Calculated properties

At the SevenNet-l3i5 (machine-learned potential) level, Ba3HfSn2O9 (space group P4/mmm, No. 123) shows a cell volume of 221.0 Å³ and a number of atoms in the cell of 15.

At the r2SCAN meta-GGA level, TlVO2(SeO3) (space group Pna2_1, No. 33) shows a cell volume (Z = 4) of 490.2 Å³.

According to HSE06 hybrid DFT, ordered PbS0.4Se0.6 (space group I4/mmm, No. 139) has a cell volume of 565.9 Å³ and a number of atoms in the cell of 20.

At the SevenNet-0 (machine-learned potential) level, K2TaNbO6 (space group R3m) shows a cell volume (hexagonal axes) of 401.3 Å³, a number of atoms in the cell of 30 and a volume per atom of 13.38 Å³.

At the vdW-DF2 level, Sr4Cd (space group Pm-3m, No. 221) shows a cell volume (Z = 1) of 274.1 Å³.

At the DFT (PBEsol) level, V2Ru (space group C2/m, No. 12) shows a cell volume of 77.79 Å³, a number of formula units Z of 2 and a volume per atom of 12.97 Å³.

According to AM05, CdSnZn2Te4 (space group I-4) has a cell volume of 549.2 Å³ and a number of atoms in the cell of 16.

At the GFN1-xTB (tight binding) level, In3As2P (space group Cmc21) shows a cell volume (Z = 4) of 660.0 Å³.

According to MS1, Au2CdZn (space group I4/mmm, No. 139) (remark: doubtful: it relaxed to a cell whose proportions differ from the given one's by over 8%) has a cell volume of 135.5 Å³ and a number of formula units Z of 2.

At the r²SCAN+rVV10 level, rock-salt yttrium monosulphide shows a cell volume of 167.1 Å³, a number of atoms in the cell of 8 and a volume per atom of 20.89 Å³.

According to vdW-DF-cx, RaPbBr4 (space group R-3m, No. 166) has a cell volume (hexagonal axes) of 645.1 Å³ and a number of atoms in the cell of 18.

According to r²SCAN+rVV10, Mg2CdS3 (space group C2/m) has a cell volume of 440.2 Å³ and a number of formula units Z of 4.

At the SevenNet-l3i5 (machine-learned potential) level, ordered Ge0.25Si0.75O2 (space group P3, No. 143) shows a cell volume of 200.2 Å³ and a number of atoms in the cell of 12.

At the DFT (PBEsol) level, Nb2Pd (space group I4/mcm) shows a cell volume of 204.0 Å³ and a number of atoms in the cell of 12.

According to r²SCAN+rVV10, C10H10MnN4O10 (space group P2_1/c, No. 14) has a cell volume of 660.8 Å³, a number of formula units Z of 2 and a volume per atom of 9.440 Å³.

At the HISS+SOC level, Zr2CO (space group R-3m, No. 166) shows a cell volume (hexagonal axes, 12 atoms) of 149.1 Å³.

At the MACE-MPA-0 (machine-learned potential) level, IrCo (space group R-3m, No. 166) (remark: not the ground state) shows a cell volume (hexagonal axes) of 77.93 Å³ and a number of formula units Z of 3.

According to DFT-LDA, HfSnS3Se (space group P3m1) has a cell volume of 131.0 Å³, a number of atoms in the cell of 6 and a volume per atom of 21.84 Å³.

At the rVV10 level, ZrTaSi2Te2 (space group Imma, No. 74) shows a cell volume of 540.1 Å³, a number of formula units Z of 4 and a volume per atom of 22.50 Å³.

At the r²SCAN+rVV10 level, NbTeCl (space group P31m) shows a cell volume of 227.6 Å³, a number of atoms in the cell of 9 and a volume per atom of 25.29 Å³.

According to SevenNet-l3i5 (machine-learned potential), Mg2AuAg (space group Fm-3m) has a cell volume of 290.4 Å³ and a number of atoms in the cell of 16.

At the r2SCAN meta-GGA level, Nd5Ir2 (space group C2/c, No. 15) shows a cell volume of 810.3 Å³ and a number of atoms in the cell of 28.

At the HSE06 hybrid DFT level, ScAl2N3 (space group Imm2, No. 44) shows a cell volume (Z = 2) of 139.5 Å³.

At the PET-OMAD-S (machine-learned potential) level, HgTlAsSe (space group R3m) shows a cell volume (hexagonal axes, Z = 3) of 355.5 Å³ and a volume per atom of 29.63 Å³.

At the PET-OMAD-S (machine-learned potential) level, B1 aluminium nitride shows a cell volume of 66.28 Å³ and a number of atoms in the cell of 8.

According to LAK, PbSrRu2O6 (space group Fm-3m) has a cell volume of 514.7 Å³ and a number of formula units Z of 4.

According to DFT (PBEsol), ordered GeTe0.5Se0.5 (space group R3m, No. 160) has a cell volume (hexagonal axes) of 575.9 Å³, a number of atoms in the cell of 24 and a volume per atom of 24.00 Å³.

At the SevenNet-l3i5 (machine-learned potential) level, BaPbZrSnO6 (space group Pmm2, No. 25) shows a cell volume of 149.0 Å³ and a number of atoms in the cell of 10.

According to r²SCAN+D4, SbPO2Cl6 (space group C2/m) has a cell volume (40 atoms) of 1018 Å³.

According to DFT-LDA, Cu3Zn3OS5 (space group P3m1, No. 156) has a cell volume (Z = 1) of 192.5 Å³.

According to r2SCAN meta-GGA, Y2In9Sn (space group P4/mmm, No. 123) has a cell volume of 303.4 Å³ and a number of formula units Z of 1.

At the PBE0 level, IrSn2 (space group Fm-3m, No. 225) shows a cell volume of 254.9 Å³, a number of formula units Z of 4 and a volume per atom of 21.24 Å³.